{"compound": "amorphous La18.18O63.64Si18.18", "system": "Re-on-Si substitution, average over sites", "method": "HSE06 hybrid DFT", "remark": "this method missed its lab check; a learned potential made the glass", "vertical trap level above the valence band edge for q = +3 → +2 [eV]": 2.81, "+3 → +2 charge transition level below the conduction band bottom, atoms fixed in the relaxed structure of charge state +3 [eV]": 3.02, "vertical trap level above the valence band edge for q = +2 → +3 [eV]": 0.27, "+2 → +3 charge transition level below the conduction band bottom, atoms fixed in the relaxed structure of charge state +2 [eV]": 5.56, "vertical trap level above the valence band edge for q = +2 → +1 [eV]": 3.89, "+2 → +1 charge transition level below the conduction band bottom, atoms fixed in the relaxed structure of charge state +2 [eV]": 1.94}
{"compound": "amorphous Al25Hf12.5O62.5", "system": "Si-on-O substitution, average over sites", "method": "HSE06 hybrid DFT", "remark": "this method missed its lab check; a learned potential made the glass; often inside a band", "vertical trap level above the valence band edge for q = -1 → -2 [eV]": 5.51, "-1 → -2 charge transition level below the conduction band bottom, atoms fixed in the relaxed structure of charge state -1 [eV]": 0.22}
{"compound": "amorphous SrTiO3", "system": "C on O's site, mean over sites", "method": "HSE06 hybrid DFT", "remark": "this method missed its lab check; a learned potential made the glass; only 1 of 6 sites gave a value", "vertical trap level above the valence band edge for q = 0 → -1 [eV]": 5.25, "0 → -1 charge transition level below the conduction band bottom, atoms fixed in the relaxed structure of charge state 0 [eV]": -0.28}
{"compound": "amorphous O66.67Si33.33", "system": "Ir-on-Si substitution, average over sites", "method": "HSE06 hybrid DFT", "remark": "this method missed its lab check; a learned potential made the glass; HSE06 spreads holes too much in silica; often inside a band", "vertical trap level above the valence band edge for q = -1 → -2 [eV]": 8.04, "-1 → -2 charge transition level below the conduction band bottom, atoms fixed in the relaxed structure of charge state -1 [eV]": -0.54}
{"compound": "amorphous InGaZnO4", "system": "Re on Ga's site, mean over sites", "method": "HSE06 hybrid DFT", "remark": "this method missed its lab check; a learned potential made the glass", "vertical trap level above the valence band edge for q = +2 → +3 [eV]": 0.47, "+2 → +3 charge transition level below the conduction band bottom, atoms fixed in the relaxed structure of charge state +2 [eV]": 2.22, "vertical trap level above the valence band edge for q = +1 → +2 [eV]": 1.05, "+1 → +2 charge transition level below the conduction band bottom, atoms fixed in the relaxed structure of charge state +1 [eV]": 1.64, "vertical trap level above the valence band edge for q = 0 → +1 [eV]": 1.53, "0 → +1 charge transition level below the conduction band bottom, atoms fixed in the relaxed structure of charge state 0 [eV]": 1.13}
{"compound": "amorphous Al25O62.5Si12.5", "system": "O self-interstitial, average over sites", "method": "HSE06 hybrid DFT", "remark": "this method missed its lab check; a learned potential made the glass; HSE06 spreads holes too much in silica", "vertical trap level above the valence band edge for q = +1 → 0 [eV]": 3.88, "+1 → 0 charge transition level below the conduction band bottom, atoms fixed in the relaxed structure of charge state +1 [eV]": 1.86, "vertical trap level above the valence band edge for q = -1 → -2 [eV]": 4.67, "-1 → -2 charge transition level below the conduction band bottom, atoms fixed in the relaxed structure of charge state -1 [eV]": 1.06}
{"compound": "amorphous Si0.4286N0.5714", "system": "Ru interstitial, average over sites", "method": "HSE06 hybrid DFT", "remark": "this method missed its lab check in oxides; a learned potential made the glass", "vertical trap level above the valence band edge for q = +1 → 0 [eV]": 2.96, "+1 → 0 charge transition level below the conduction band bottom, atoms fixed in the relaxed structure of charge state +1 [eV]": 1.25, "vertical trap level above the valence band edge for q = 0 → +1 [eV]": 0.88, "0 → +1 charge transition level below the conduction band bottom, atoms fixed in the relaxed structure of charge state 0 [eV]": 3.32}
{"compound": "amorphous Al18.18O63.64Zr18.18", "system": "Co-on-Al substitution, average over sites", "method": "HSE06 hybrid DFT", "remark": "this method missed its lab check; a learned potential made the glass; only 1 of 6 sites gave a value", "vertical trap level above the valence band edge for q = -1 → -2 [eV]": 5.65, "-1 → -2 charge transition level below the conduction band bottom, atoms fixed in the relaxed structure of charge state -1 [eV]": -0.11}
{"compound": "amorphous HfO2", "system": "Na on Hf's site, mean over sites", "method": "HSE06 hybrid DFT", "remark": "this method missed its lab check; a learned potential made the glass; only 2 of 6 sites gave a value", "vertical trap level above the valence band edge for q = -3 → -2 [eV]": 0.31, "-3 → -2 charge transition level below the conduction band bottom, atoms fixed in the relaxed structure of charge state -3 [eV]": 5.22}
{"compound": "amorphous O60Sc40", "system": "Ag interstitial, average over sites", "method": "HSE06 hybrid DFT", "remark": "this method missed its lab check; a learned potential made the glass; often inside a band", "vertical trap level above the valence band edge for q = +2 → +3 [eV]": -0.29, "+2 → +3 charge transition level below the conduction band bottom, atoms fixed in the relaxed structure of charge state +2 [eV]": 5.77}
{"compound": "amorphous Al50N50", "system": "Al vacancy, average over sites", "method": "HSE06 hybrid DFT", "remark": "this method missed its lab check in oxides; a learned potential made the glass", "vertical trap level above the valence band edge for q = -2 → -3 [eV]": 2.85, "-2 → -3 charge transition level below the conduction band bottom, atoms fixed in the relaxed structure of charge state -2 [eV]": 0.68, "vertical trap level above the valence band edge for q = -3 → -2 [eV]": 1.00, "-3 → -2 charge transition level below the conduction band bottom, atoms fixed in the relaxed structure of charge state -3 [eV]": 2.53}
{"compound": "amorphous Hf16.67O66.67Si16.67", "system": "Sc-on-Hf substitution, average over sites", "method": "HSE06 hybrid DFT", "remark": "this method missed its lab check; a learned potential made the glass", "vertical trap level above the valence band edge for q = 0 → -1 [eV]": 2.77, "0 → -1 charge transition level below the conduction band bottom, atoms fixed in the relaxed structure of charge state 0 [eV]": 3.17}
{"compound": "amorphous O66.67Ti33.33", "system": "Au interstitial, average over sites", "method": "HSE06 hybrid DFT", "remark": "this method missed its lab check; a learned potential made the glass", "vertical trap level above the valence band edge for q = +3 → +2 [eV]": 3.50, "+3 → +2 charge transition level below the conduction band bottom, atoms fixed in the relaxed structure of charge state +3 [eV]": 0.74, "vertical trap level above the valence band edge for q = +2 → +3 [eV]": 0.65, "+2 → +3 charge transition level below the conduction band bottom, atoms fixed in the relaxed structure of charge state +2 [eV]": 3.59, "vertical trap level above the valence band edge for q = +2 → +1 [eV]": 3.18, "+2 → +1 charge transition level below the conduction band bottom, atoms fixed in the relaxed structure of charge state +2 [eV]": 1.06}
{"compound": "amorphous Nb2O5", "system": "interstitial Ag, mean over sites", "method": "HSE06 hybrid DFT", "remark": "this method missed its lab check; a learned potential made the glass; only 3 of 6 sites gave a value; often inside a band", "vertical trap level above the valence band edge for q = +2 → +3 [eV]": -0.08, "+2 → +3 charge transition level below the conduction band bottom, atoms fixed in the relaxed structure of charge state +2 [eV]": 4.35}
{"compound": "amorphous N18.18O45.45Si36.36", "system": "Sn-on-Si substitution, average over sites", "method": "HSE06 hybrid DFT", "remark": "this method missed its lab check in oxides; a learned potential made the glass; HSE06 spreads holes too much in silica", "vertical trap level above the valence band edge for q = 0 → -1 [eV]": 5.44, "0 → -1 charge transition level below the conduction band bottom, atoms fixed in the relaxed structure of charge state 0 [eV]": 0.01, "vertical trap level above the valence band edge for q = -1 → 0 [eV]": 1.59, "-1 → 0 charge transition level below the conduction band bottom, atoms fixed in the relaxed structure of charge state -1 [eV]": 3.86, "vertical trap level above the valence band edge for q = -2 → -1 [eV]": 1.96, "-2 → -1 charge transition level below the conduction band bottom, atoms fixed in the relaxed structure of charge state -2 [eV]": 3.45}
{"compound": "amorphous La40O60", "system": "Ru-on-La substitution, average over sites", "method": "HSE06 hybrid DFT", "remark": "this method missed its lab check; a learned potential made the glass; often inside a band", "vertical trap level above the valence band edge for q = +2 → +3 [eV]": -0.27, "+2 → +3 charge transition level below the conduction band bottom, atoms fixed in the relaxed structure of charge state +2 [eV]": 5.05}
{"compound": "amorphous N40O20Si40", "system": "Ag interstitial, average over sites", "method": "HSE06 hybrid DFT", "remark": "this method missed its lab check in oxides; a learned potential made the glass", "vertical trap level above the valence band edge for q = 0 → +1 [eV]": 1.37, "0 → +1 charge transition level below the conduction band bottom, atoms fixed in the relaxed structure of charge state 0 [eV]": 3.31, "vertical trap level above the valence band edge for q = 0 → -1 [eV]": 4.19, "0 → -1 charge transition level below the conduction band bottom, atoms fixed in the relaxed structure of charge state 0 [eV]": 0.49, "vertical trap level above the valence band edge for q = -1 → 0 [eV]": 1.32, "-1 → 0 charge transition level below the conduction band bottom, atoms fixed in the relaxed structure of charge state -1 [eV]": 3.38}
{"compound": "amorphous GeO2", "system": "W on Ge's site, mean over sites", "method": "HSE06 hybrid DFT", "remark": "this method missed its lab check; a learned potential made the glass; only 2 of 6 sites gave a value", "vertical trap level above the valence band edge for q = 0 → -1 [eV]": 5.89, "0 → -1 charge transition level below the conduction band bottom, atoms fixed in the relaxed structure of charge state 0 [eV]": -0.62}
{"compound": "amorphous O66.67Zr33.33", "system": "Re-on-Zr substitution, average over sites", "method": "HSE06 hybrid DFT", "remark": "this method missed its lab check; a learned potential made the glass", "vertical trap level above the valence band edge for q = 0 → -1 [eV]": 5.16, "0 → -1 charge transition level below the conduction band bottom, atoms fixed in the relaxed structure of charge state 0 [eV]": 0.10, "vertical trap level above the valence band edge for q = -1 → 0 [eV]": 2.73, "-1 → 0 charge transition level below the conduction band bottom, atoms fixed in the relaxed structure of charge state -1 [eV]": 2.47}